Simulation summary

formula	space group	method	result
ZnSc₂O₄ spinel	-	PBEsol	unit cell volume 661.0 Å³; number of formula units Z 8
monoclinic B3 Fe1	P2₁/m	r2SCAN	unit cell volume 58.08 Å³; number of formula units Z 2
tetragonal O1 V1	P4/nmm	OFR2	unit cell volume (4 atoms) 34.97 Å³
monoclinic F6 H6 O2 Zr1	C2/c	r2SCAN+rVV10	unit cell volume 540.0 Å³; number of formula units Z 4; volume per atom 9.000 Å³
hexagonal Co1 Mg2 Sn1	P6₃/mmc	PBEsol	unit cell volume 142.8 Å³; number of atoms in the cell 8; volume per atom 17.85 Å³
trigonal K1 Si1	P3m1	rev-vdW-DF2	unit cell volume 134.8 Å³; number of formula units Z 2
Ti2GaN	P63/mmc	r2SCAN	unit cell volume (8 atoms) 103.1 Å³
orthorhombic Ag1 Br1 Cl2 I1 Li1 Tl2	Pmm2	HSE06	unit cell volume 247.0 Å³; number of formula units Z 1; volume per atom 30.88 Å³
tetragonal Cu2 Li2 S4 Ti1	I4̄2m	PBEsol	unit cell volume (18 atoms) 332.1 Å³; volume per atom 18.45 Å³
trigonal S2 Se4 Ti1 V2	P3m1	r2SCAN+rVV10	unit cell volume (9 atoms) 186.6 Å³
LiEuSb	P63/mmc	r2SCAN	unit cell volume (12 atoms) 321.7 Å³
LiAl3O2N2	P-3m1	r2SCAN	unit cell volume 76.72 Å³; number of atoms in the cell 8; volume per atom 9.590 Å³